Sr2Ru2Ga3 (C2/m) by r2SCAN (remark: metallic, and in good metals electrons carry most of the heat) -> B/G 2.15, speed of longitudinal sound waves 4.28 km s⁻¹, S-wave velocity VS 2.29 km s⁻¹, mean sound velocity vm 2.56 km s⁻¹, ΘD 274 K, minimum lattice thermal conductivity 0.64 W/m-K
Mo3S4Se2 (P3m1) by rVV10 -> lowest optical phonon frequency at Γ (imaginary shown as negative) 21.19 cm^-1
Cu2CoGeSe4 (Pmn21) by r2SCAN -> energy above the ground-state hull 20 meV/atom, cohesive energy of the solid 3.62 eV/atom, ρ_calc 5.58 g/cm³; vs experiment: Cu2CoGeSe4 (orthorhombic): density 5.594 g/cm³ (calculated from X-ray cell)
FeIr2 (P-3m1), spin spiral with a rotation angle of 120° by PBEsol -> nearest-neighbor distance averaged over all atoms 2.570 Å
K6Na3AlSb4 (P63/mmc) by r²SCAN+rVV10 shifted to the HSE06 gap -> n⊥c (λ = 589 nm) 3.66, refractive index nc at 589 nm 3.04
AuAg2Zn (P4/mmm) by optB88-vdW -> atomic volume 17.1 Å³ per atom
TaNi2Al (P4/mmm) by HSE06 -> calculated bandgap energy 0.00 eV; vs experiment: TaNi2Al (Heusler, Fm-3m): band gap 0 eV (a metal, no gap)
CsCl-type LuPd by r2SCAN (remark: metallic, and in good metals electrons carry most of the heat) -> B/G 2.79, speed of longitudinal sound waves 3.73 km s⁻¹, S-wave velocity VS 1.84 km s⁻¹, mean sound velocity vm 2.06 km s⁻¹, ΘD 226 K, minimum lattice thermal conductivity 0.56 W/m-K
CuAsSe (Pnma) by r2SCAN -> K0 68 GPa
SrSc2F8 (C2/m) by r2SCAN -> Sr-projected ⟨ωph⟩ 124 cm^-1, Sc-projected ⟨ωph⟩ 291 cm^-1, F-projected ⟨ωph⟩ 305 cm^-1
K3Gd(PO4)2 (P21/m) by r2SCAN -> Curie–Weiss temperature -0.49 K
C28H8F10S4 (P-1) by r²SCAN+rVV10 -> density-of-states mass of conduction electrons 2.1 m_e, effective density of states in the conduction band at 300 K 7.7e+19 cm^-3, energy of the next conduction band above the lowest one 0.50 eV, valence-band hole effective mass 0.90 m_e, hole DOS effective mass 2.1 m_e, Nv at 300 K 7.8e+19 cm^-3